DFT results

Compound	Symmetry	Theory	Result
Mg2HfTiO6	R3	rSCAN	cell volume (hexagonal axes) 319.3 Å³; number of atoms in the cell 30
BiSb₃S₆	Pmn2₁	r²SCAN+rVV10	cell volume (Z = 2) 494.8 Å³; volume per atom 24.74 Å³
La7Pt8Bi3	P6/mmm	PBE	cell volume (18 atoms) 456.3 Å³; volume per atom 25.35 Å³
Nb₂AsP	Imm2	rSCAN	cell volume 133.4 Å³; number of formula units Z 2
cubic ZrO2	Fm-3m	r2SCAN	cell volume 132.0 Å³; number of formula units Z 4; volume per atom 11.00 Å³
Nd₂OsSi₂	C2/m	r2SCAN	cell volume 432.2 Å³; number of formula units Z 4
TaNb2N	C2/m	MACE-MPA-0 (machine-learned potential)	cell volume 118.8 Å³; number of atoms in the cell 8
Pb₂FeCoO₆	Fm-3m	PBEsol	cell volume 440.1 Å³; number of formula units Z 4
rock salt gallium telluride	Fm-3m	LDA	cell volume 189.6 Å³; number of atoms in the cell 8; volume per atom 23.70 Å³
GeCl2	P-3m1	r²SCAN+rVV10	cell volume 228.2 Å³; number of formula units Z 3
Sn₂PbSi	I-42d	PET-OMat-S (machine-learned potential)	cell volume (16 atoms) 535.2 Å³; volume per atom 33.45 Å³
YZnPO	R-3m	PBEsol	cell volume (hexagonal axes, 24 atoms) 384.4 Å³
NbPt₂Ag	P4/mmm	HSE06	cell volume 65.22 Å³; number of atoms in the cell 4
rock salt gallium phosphide	-	GFN1-xTB (tight binding)	cell volume 149.2 Å³; number of formula units Z 4
Al₄Se₃S	P3m1	optB88-vdW	cell volume 201.4 Å³; number of formula units Z 1; volume per atom 25.18 Å³
HgIn2Se3	Pmma	r²SCAN+rVV10	cell volume 372.8 Å³; number of formula units Z 2